Calculated properties

According to LDA, C4H6Cl10Ge4 (P-1) has a unit cell volume (24 atoms) of 417.1 Å³.
According to LAK, tetragonal CoFeGe₂Y (I4̄m2, #119) has a unit cell volume (10 atoms) of 162.1 Å³.
According to r2SCAN+rVV10, orthorhombic O₅Ta₄ (Cmmm, #65) has a unit cell volume of 218.2 Å³ and a number of atoms in the cell of 18.
At the EAM (force field) level, Ni3Co (P63/mmc) shows a unit cell volume (8 atoms) of 88.09 Å³.
At the r2SCAN level, tetragonal As₁₀Co₉Cs₅Zn (I4̄, #82) shows a unit cell volume (Z = 2) of 1131 Å³.
According to PET-OMat-S (machine-learned potential), monoclinic ordered Si₀.₂₅Ge₀.₇₅S₂ (C2, #5) has a unit cell volume (24 atoms) of 589.8 Å³.
According to r2SCAN, rhombohedral CaPt₂Si (R3̄m, #166) has a unit cell volume (hexagonal axes) of 236.0 Å³ and a number of atoms in the cell of 12.
According to r2SCAN, Hf2ZrNb6Mo3 (Cmmm) has a unit cell volume (Z = 2) of 441.5 Å³.